{"compound": "Fe2 Li1 N3 Sr2(010) slab", "space_group": "C2/c, monoclinic", "system": "terminated by 2 Sr over N, from the bulk band edges", "method": "HSE06 hybrid DFT", "surface ionization potential [eV]": 1.8}